1. ZnGa (Cmcm): r²SCAN CIELAB lightness L* 94, a* value -1, CIE 1976 b* coordinate -1, CIELAB chroma C* 1
2. W2Cr3Fe (R-3m): r²SCAN CIELAB lightness L* 82, a* value 0.00, CIE 1976 b* coordinate 2, CIELAB chroma C* 2
3. TiMoGaC (P-6m2): r²SCAN CIELAB lightness L* 74, a* value 5, CIE 1976 b* coordinate -2, CIELAB chroma C* 5
4. Y3Rh9B2As (P-3m1): r²SCAN CIELAB lightness L* 80, a* value -1, CIE 1976 b* coordinate 6, CIELAB chroma C* 6
5. CaMgSb2 (Pnma): r2SCAN+rVV10 CIELAB lightness L* 67, a* value 5, CIE 1976 b* coordinate -7, CIELAB chroma C* 9
6. ScPdSn (P-62m): r²SCAN CIELAB lightness L* 75, a* value -2, CIE 1976 b* coordinate 5, CIELAB chroma C* 5
7. Ca2MgAg4Ga3 (P-4m2): r²SCAN CIELAB lightness L* 90, a* value -4, CIE 1976 b* coordinate 16, CIELAB chroma C* 16
8. ZrRh2 (Pnma): r²SCAN CIELAB lightness L* 78, a* value 2, CIE 1976 b* coordinate 1, CIELAB chroma C* 3
9. Mg5NiAu6 (Immm): r²SCAN CIELAB lightness L* 90, a* value 0.00, CIE 1976 b* coordinate 1, CIELAB chroma C* 1
10. SiBiP (Pc): r2SCAN+rVV10 CIELAB lightness L* 66, a* value -1, CIE 1976 b* coordinate -7, CIELAB chroma C* 7
11. TmMgIn (P-62m): r²SCAN CIELAB lightness L* 83, a* value -1, CIE 1976 b* coordinate 3, CIELAB chroma C* 3
12. Ta5Mo2 (C2/m): r²SCAN CIELAB lightness L* 78, a* value 1, CIE 1976 b* coordinate 2, CIELAB chroma C* 2